Computed values

At the r2SCAN meta-GGA level, Ba3Pt2Ag3 (Cmcm) shows a mean Bader atomic volume of barium of 28.4 Å^3, a mean Bader atomic volume of platinum of 32.2 Å^3 and a mean Bader atomic volume of silver of 28.8 Å^3.

According to r2SCAN meta-GGA, NiRu2Ga3 (No. 65) has a mean Bader atomic volume of nickel of 12.3 Å^3, a mean Bader atomic volume of ruthenium of 16.3 Å^3 and a mean Bader atomic volume of gallium of 11.1 Å^3.

At the r²SCAN+rVV10 level, LaZrSb2 (No. 166) shows a mean Bader atomic volume of lanthanum of 23.8 Å^3, a mean Bader atomic volume of zirconium of 16.9 Å^3 and a mean Bader atomic volume of antimony of 37.8 Å^3.

At the r2SCAN meta-GGA level, Sc4PdCuGa2 (No. 166) shows a mean Bader atomic volume of scandium of 11.6 Å^3, a mean Bader atomic volume of palladium of 26.1 Å^3, a mean Bader atomic volume of copper of 21.9 Å^3 and a mean Bader atomic volume of gallium of 25.4 Å^3.

According to r2SCAN meta-GGA, ErCu2Ge2 (No. 139) has a mean Bader atomic volume of erbium of 16.0 Å^3, a mean Bader atomic volume of copper of 13.8 Å^3 and a mean Bader atomic volume of germanium of 19.1 Å^3.

At the r2SCAN meta-GGA level, Sc5Ge3 (No. 193) shows a mean Bader atomic volume of scandium of 13.2 Å^3 and a mean Bader atomic volume of germanium of 31.0 Å^3.

According to r2SCAN meta-GGA, NbGa2 (No. 62) has a mean Bader atomic volume of niobium of 15.9 Å^3 and a mean Bader atomic volume of gallium of 16.2 Å^3.

According to r²SCAN+rVV10, KTlB2Cl8 (No. 148) has a mean Bader atomic volume of potassium of 22.2 Å^3, a mean Bader atomic volume of thallium of 29.8 Å^3, a mean Bader atomic volume of boron of 2.5 Å^3 and a mean Bader atomic volume of chlorine of 30.3 Å^3.

At the r2SCAN meta-GGA level, Mg6InSn5 (No. 71) shows a mean Bader atomic volume of magnesium of 8.0 Å^3, a mean Bader atomic volume of indium of 35.4 Å^3 and a mean Bader atomic volume of tin of 39.4 Å^3.

According to r2SCAN meta-GGA, Zr2Ru (No. 63) has a mean Bader atomic volume of zirconium of 16.6 Å^3 and a mean Bader atomic volume of ruthenium of 24.1 Å^3.

At the r2SCAN meta-GGA level, CoRh2Pt6 (Fmmm) shows a mean Bader atomic volume of cobalt of 9.7 Å^3, a mean Bader atomic volume of rhodium of 13.5 Å^3 and a mean Bader atomic volume of platinum of 15.8 Å^3.

According to r2SCAN meta-GGA, NdFe12B6 (R-3m) has a mean Bader atomic volume of neodymium of 17.9 Å^3, a mean Bader atomic volume of iron of 10.7 Å^3 and a mean Bader atomic volume of boron of 9.3 Å^3.

According to r²SCAN+rVV10, BiPd2Te2 (No. 194) has a mean Bader atomic volume of bismuth of 23.1 Å^3, a mean Bader atomic volume of palladium of 19.0 Å^3 and a mean Bader atomic volume of tellurium of 29.0 Å^3.

At the r²SCAN+rVV10 level, MgIn2SnBr6 (No. 146) shows a mean Bader atomic volume of magnesium of 6.0 Å^3, a mean Bader atomic volume of indium of 33.4 Å^3, a mean Bader atomic volume of tin of 22.7 Å^3 and a mean Bader atomic volume of bromine of 37.8 Å^3.

According to r2SCAN meta-GGA, K2SrCr2O8 (No. 166) has a mean Bader atomic volume of potassium of 17.8 Å^3, a mean Bader atomic volume of strontium of 17.3 Å^3, a mean Bader atomic volume of chromium of 7.0 Å^3 and a mean Bader atomic volume of oxygen of 15.8 Å^3.

At the r²SCAN+U level, Cs2Cu3CrF12 (No. 166) shows a mean Bader atomic volume of cesium of 37.7 Å^3, a mean Bader atomic volume of copper of 9.0 Å^3, a mean Bader atomic volume of chromium of 6.3 Å^3 and a mean Bader atomic volume of fluorine of 14.3 Å^3.

At the r2SCAN meta-GGA level, CaLa3Ru (No. 47) shows a mean Bader atomic volume of calcium of 33.1 Å^3, a mean Bader atomic volume of lanthanum of 39.6 Å^3 and a mean Bader atomic volume of ruthenium of 33.1 Å^3.

At the r2SCAN meta-GGA level, beta-zinc pyrovanadate (No. 12) shows a mean Bader atomic volume of zinc of 9.5 Å^3, a mean Bader atomic volume of vanadium of 7.1 Å^3 and a mean Bader atomic volume of oxygen of 14.3 Å^3.

At the r2SCAN meta-GGA level, Sr3LaSi8 (No. 115) shows a mean Bader atomic volume of strontium of 18.6 Å^3, a mean Bader atomic volume of lanthanum of 23.0 Å^3 and a mean Bader atomic volume of silicon of 24.0 Å^3.

According to r2SCAN meta-GGA, Fr2AgF4 (No. 64) has a mean Bader atomic volume of francium of 39.3 Å^3, a mean Bader atomic volume of silver of 14.9 Å^3 and a mean Bader atomic volume of fluorine of 15.4 Å^3.

At the r2SCAN meta-GGA level, Mn2CoNi (No. 123) shows a mean Bader atomic volume of manganese of 10.9 Å^3, a mean Bader atomic volume of cobalt of 12.7 Å^3 and a mean Bader atomic volume of nickel of 13.4 Å^3.

At the r2SCAN meta-GGA level, Na7Y2(P3O10)(P2O7)2 (No. 13) shows a mean Bader atomic volume of sodium of 9.2 Å^3, a mean Bader atomic volume of yttrium of 12.2 Å^3, a mean Bader atomic volume of phosphorus of 2.8 Å^3 and a mean Bader atomic volume of oxygen of 17.1 Å^3.

According to r2SCAN meta-GGA, Ag6Sn (No. 166) has a mean Bader atomic volume of silver of 17.9 Å^3 and a mean Bader atomic volume of tin of 20.4 Å^3.

At the r2SCAN meta-GGA level, Ta3Fe8Al (No. 156) shows a mean Bader atomic volume of tantalum of 15.2 Å^3, a mean Bader atomic volume of iron of 12.8 Å^3 and a mean Bader atomic volume of aluminum of 10.1 Å^3.